First-principles data

## D023 MnPd3
DFT-r2SCAN results
Mn 3d electron count per atom (filled states): 5.4
manganese 3d band centre (filled states only, Fermi level at zero): -2.96 eV
Pd 4d electron count per atom (filled states): 9.4
palladium 4d band centre (filled states only, Fermi level at zero): -2.67 eV

## tetragonal PTO (P4mm, No. 99)
DFT-r2SCAN results
Frohlich parameter (hole): 1.6
electron polaron coupling constant α: 2.5

## Y2AsPO6 (R3m), on the lattice of Sc2AsPO6
HSE06+BSE results
electron–hole binding energy of the lowest direct excitonic state: 0.796 eV
energy of the first bright exciton: 4.337 eV
index of refraction n at a wavelength of 589 nm accounting for electron-hole attraction: 1.955

## ordered CuIn0.5Al0.5Se1.5S0.5 (P1, No. 1)
HSE06 + spin-orbit coupling results
intrinsic thermopower at 900 K: -592 uV/K